| formula | space group | functional | result |
|---|---|---|---|
| tetragonal Ni2RhSb | P4/mmm | DFT-r2SCAN | energy above the convex hull 91 meV/atom; cohesive energy per atom 4.49 eV per atom; DOS at the Fermi level 0.52 per eV per atom; unrenormalized Sommerfeld coefficient γ0 4.88 mJ/(mol K²); mass per unit volume 10.53 g cm⁻³; formation energy E_f calculated with spin–orbit coupling (SOC) -0.166 eV per atom |
| Co2In3 | P-3m1 | PBEsol+DMFT | electronic specific heat coefficient 24.135 mJ/(mol K²) |